First-principles data

anti-CdI2-type ditantalum carbide
functional: r2SCAN
Ta 5d contribution to N(EF) in states per eV per Ta atom: 0.29
C 2p contribution to N(EF) in states per eV per C atom: 0.031

YSc2Sb [Cmcm]
functional: r²SCAN+rVV10
Y 4d contribution to N(EF) in states per eV per Y atom: 0.71
Sc 3d contribution to N(EF) in states per eV per Sc atom: 1.14
Sb 5s contribution to N(EF) in states per eV per Sb atom: 0.008
Sb 5p contribution to N(EF) in states per eV per Sb atom: 0.079

Mg5Pt2AgIn2 [P4/mbm]
functional: r2SCAN
Pt 5d contribution to N(EF) in states per eV per Pt atom: 0.21
Ag 4d contribution to N(EF) in states per eV per Ag atom: 0.026
In 5s contribution to N(EF) in states per eV per In atom: 0.12
In 5p contribution to N(EF) in states per eV per In atom: 0.55

Sr3Cu2Ga7 [R-3m]
functional: r2SCAN
Sr 4d contribution to N(EF) in states per eV per Sr atom: 0.40
Cu 3d contribution to N(EF) in states per eV per Cu atom: 0.093
Ga 4s contribution to N(EF) in states per eV per Ga atom: 0.059
Ga 4p contribution to N(EF) in states per eV per Ga atom: 0.35

Hf11Ni4Zn9 [Cmmm]
functional: r2SCAN
Hf 5d contribution to N(EF) in states per eV per Hf atom: 0.70
Ni 3d contribution to N(EF) in states per eV per Ni atom: 0.31
Zn 3d contribution to N(EF) in states per eV per Zn atom: 0.014

LaSc3Cu8 [P3m1]
functional: r2SCAN
La 5d contribution to N(EF) in states per eV per La atom: 1.14
La 4f contribution to N(EF) in states per eV per La atom: 0.19
Sc 3d contribution to N(EF) in states per eV per Sc atom: 1.03
Cu 3d contribution to N(EF) in states per eV per Cu atom: 0.12

Zr2Ti4Co3C3 [C2/c]
functional: r2SCAN
Zr 4d contribution to N(EF) in states per eV per Zr atom: 0.52
Ti 3d contribution to N(EF) in states per eV per Ti atom: 0.47
Co 3d contribution to N(EF) in states per eV per Co atom: 0.85
C 2p contribution to N(EF) in states per eV per C atom: 0.063

La2NiPt3Sb4 [P-4m2]
functional: r2SCAN
La 5d contribution to N(EF) in states per eV per La atom: 0.38
La 4f contribution to N(EF) in states per eV per La atom: 0.075
Ni 3d contribution to N(EF) in states per eV per Ni atom: 0.54
Pt 5d contribution to N(EF) in states per eV per Pt atom: 0.17
Sb 5s contribution to N(EF) in states per eV per Sb atom: 0.025
Sb 5p contribution to N(EF) in states per eV per Sb atom: 0.21

Ba2Au7In [P-4m2]
functional: r2SCAN
Ba 5d contribution to N(EF) in states per eV per Ba atom: 0.42
Au 5d contribution to N(EF) in states per eV per Au atom: 0.090
In 5s contribution to N(EF) in states per eV per In atom: 0.096
In 5p contribution to N(EF) in states per eV per In atom: 0.74

BaIrPdGe2 [I-4m2]
functional: r2SCAN
Ba 5d contribution to N(EF) in states per eV per Ba atom: 0.49
Ir 5d contribution to N(EF) in states per eV per Ir atom: 0.56
Pd 4d contribution to N(EF) in states per eV per Pd atom: 0.29
Ge 4s contribution to N(EF) in states per eV per Ge atom: 0.032
Ge 4p contribution to N(EF) in states per eV per Ge atom: 0.37

Pd8Se [P-62m]
functional: r2SCAN
Pd 4d contribution to N(EF) in states per eV per Pd atom: 1.13
Se 4p contribution to N(EF) in states per eV per Se atom: 0.35

MgPd5Al [P4/mmm]
functional: r2SCAN
Pd 4d contribution to N(EF) in states per eV per Pd atom: 0.32
Al 3p contribution to N(EF) in states per eV per Al atom: 0.45

BaSrNi3 [P3m1]
functional: r²SCAN+rVV10
Ba 5d contribution to N(EF) in states per eV per Ba atom: 0.43
Sr 4d contribution to N(EF) in states per eV per Sr atom: 0.36
Ni 3d contribution to N(EF) in states per eV per Ni atom: 0.64

Y2Pt4GaGe3 [P-4m2]
functional: r2SCAN
Y 4d contribution to N(EF) in states per eV per Y atom: 0.71
Pt 5d contribution to N(EF) in states per eV per Pt atom: 0.38
Ga 4s contribution to N(EF) in states per eV per Ga atom: 0.036
Ga 4p contribution to N(EF) in states per eV per Ga atom: 0.34
Ge 4s contribution to N(EF) in states per eV per Ge atom: 0.031
Ge 4p contribution to N(EF) in states per eV per Ge atom: 0.37

La2PdSi3 [P6/mmm]
functional: r2SCAN
La 5d contribution to N(EF) in states per eV per La atom: 0.81
La 4f contribution to N(EF) in states per eV per La atom: 0.084
Pd 4d contribution to N(EF) in states per eV per Pd atom: 0.19
Si 3p contribution to N(EF) in states per eV per Si atom: 0.28

BaAgAu4 [F-43m]
functional: r2SCAN
Ba 5d contribution to N(EF) in states per eV per Ba atom: 0.92
Ag 4d contribution to N(EF) in states per eV per Ag atom: 0.013
Au 5d contribution to N(EF) in states per eV per Au atom: 0.12

Nb3Se4 [P63/m]
functional: r2SCAN
Nb 4d contribution to N(EF) in states per eV per Nb atom: 0.81
Se 4p contribution to N(EF) in states per eV per Se atom: 0.17

Ga2Al5 [R-3m]
functional: r2SCAN
Ga 4s contribution to N(EF) in states per eV per Ga atom: 0.11
Ga 4p contribution to N(EF) in states per eV per Ga atom: 0.25
Al 3p contribution to N(EF) in states per eV per Al atom: 0.26

YSc4S5 [Immm]
functional: r2SCAN
Y 4d contribution to N(EF) in states per eV per Y atom: 0.62
Sc 3d contribution to N(EF) in states per eV per Sc atom: 0.93
S 3p contribution to N(EF) in states per eV per S atom: 0.069

SrCuZn11 [C2/m]
functional: r2SCAN
Sr 4d contribution to N(EF) in states per eV per Sr atom: 0.87
Cu 3d contribution to N(EF) in states per eV per Cu atom: 0.087
Zn 3d contribution to N(EF) in states per eV per Zn atom: 0.008

Y3Co2Ga3 [Cmcm]
functional: r2SCAN
Y 4d contribution to N(EF) in states per eV per Y atom: 0.57
Co 3d contribution to N(EF) in states per eV per Co atom: 0.54
Ga 4s contribution to N(EF) in states per eV per Ga atom: 0.029
Ga 4p contribution to N(EF) in states per eV per Ga atom: 0.35

Rb8PaO6 [R-3]
functional: r²SCAN+rVV10
Pa 6d contribution to N(EF) in states per eV per Pa atom: 0.004
Pa 5f contribution to N(EF) in states per eV per Pa atom: 0.012
O 2p contribution to N(EF) in states per eV per O atom: 0.016

Ti4Nb3 [P21/m]
functional: r2SCAN
Ti 3d contribution to N(EF) in states per eV per Ti atom: 1.18
Nb 4d contribution to N(EF) in states per eV per Nb atom: 0.95

YZr2Sn [Cmcm]
functional: r2SCAN
Y 4d contribution to N(EF) in states per eV per Y atom: 0.71
Zr 4d contribution to N(EF) in states per eV per Zr atom: 0.50
Sn 5s contribution to N(EF) in states per eV per Sn atom: 0.005
Sn 5p contribution to N(EF) in states per eV per Sn atom: 0.065

Hf4GaC2S [P-6m2]
functional: r2SCAN
Hf 5d contribution to N(EF) in states per eV per Hf atom: 0.31
Ga 4s contribution to N(EF) in states per eV per Ga atom: 0.020
Ga 4p contribution to N(EF) in states per eV per Ga atom: 0.12
C 2p contribution to N(EF) in states per eV per C atom: 0.025
S 3p contribution to N(EF) in states per eV per S atom: 0.021

La2ScAl [P21/m]
functional: r2SCAN
La 5d contribution to N(EF) in states per eV per La atom: 1.00
La 4f contribution to N(EF) in states per eV per La atom: 0.13
Sc 3d contribution to N(EF) in states per eV per Sc atom: 1.32
Al 3p contribution to N(EF) in states per eV per Al atom: 0.45

CeCuCd [P-62m]
functional: r2SCAN
Ce 5d contribution to N(EF) in states per eV per Ce atom: 1.15
Ce 4f contribution to N(EF) in states per eV per Ce atom: 0.84
Cu 3d contribution to N(EF) in states per eV per Cu atom: 0.068
Cd 4d contribution to N(EF) in states per eV per Cd atom: 0.012

LaIn6Bi [Cmmm]
functional: r2SCAN
La 5d contribution to N(EF) in states per eV per La atom: 0.71
La 4f contribution to N(EF) in states per eV per La atom: 0.14
In 5s contribution to N(EF) in states per eV per In atom: 0.10
In 5p contribution to N(EF) in states per eV per In atom: 0.34
Bi 6s contribution to N(EF) in states per eV per Bi atom: 0.067
Bi 6p contribution to N(EF) in states per eV per Bi atom: 0.37

Nb2Cu3Zn [P63/mmc]
functional: r2SCAN
Nb 4d contribution to N(EF) in states per eV per Nb atom: 1.44
Cu 3d contribution to N(EF) in states per eV per Cu atom: 0.19
Zn 3d contribution to N(EF) in states per eV per Zn atom: 0.025

Sr2InSi2 [Cmmm]
functional: r2SCAN
Sr 4d contribution to N(EF) in states per eV per Sr atom: 0.37
In 5s contribution to N(EF) in states per eV per In atom: 0.085
In 5p contribution to N(EF) in states per eV per In atom: 0.45
Si 3p contribution to N(EF) in states per eV per Si atom: 0.28

Y3ZrO [Pm-3m]
functional: r2SCAN
Y 4d contribution to N(EF) in states per eV per Y atom: 0.77
Zr 4d contribution to N(EF) in states per eV per Zr atom: 0.95
O 2p contribution to N(EF) in states per eV per O atom: 0.026

PdNb3S6 [P6322]
functional: r2SCAN
Pd 4d contribution to N(EF) in states per eV per Pd atom: 1.36
Nb 4d contribution to N(EF) in states per eV per Nb atom: 1.11
S 3p contribution to N(EF) in states per eV per S atom: 0.33